Sc4Pd9Al24 (P-1) was studied in r2SCAN, where its conventional cell volume (Z = 1) equals 607.9 Å³.

HfNb₂Mo₃ (Cmmm) was studied in HSE06, where its conventional cell volume (Z = 2) equals 203.3 Å³.

Within r2SCAN0, MgBe₂O₃ (Cmc2₁) is found to have a conventional cell volume of 192.5 Å³ and a number of formula units Z of 4.

V₁₁Mn (Immm) was studied in PET-OMat-S (machine-learned potential), where its conventional cell volume (Z = 2) equals 315.4 Å³ and its volume per atom equals 13.14 Å³.

HfZrCN (P3m1) was studied in PBE, where its conventional cell volume equals 49.62 Å³ and its number of formula units Z equals 1.

CsNbCl₆ (R3̄) was studied in LDA, where its conventional cell volume (hexagonal axes) equals 617.3 Å³ and its number of atoms in the cell equals 24.

Ag₅Sb (Amm2) was studied in r2SCAN, where its conventional cell volume (12 atoms) equals 228.1 Å³.

TlYS2 (R3m) was studied in LDA, where its conventional cell volume (hexagonal axes, Z = 3) equals 292.6 Å³ and its volume per atom equals 24.38 Å³.

Na2CdCl4 (Pbam) was studied in r2SCAN+rVV10, where its conventional cell volume equals 321.7 Å³ and its number of atoms in the cell equals 14.

Within r2SCAN, TmPaTc2 (Fm-3m) is found to have a conventional cell volume (Z = 4) of 310.9 Å³.

Within r2SCAN, SrGaAlSe4 (P4/nbm) is found to have a conventional cell volume of 379.5 Å³, a number of atoms in the cell of 14 and a volume per atom of 27.11 Å³.

C₁₈H₁₈INOS (P1̄) was studied in r2SCAN+rVV10, where its conventional cell volume equals 831.2 Å³ and its number of formula units Z equals 2.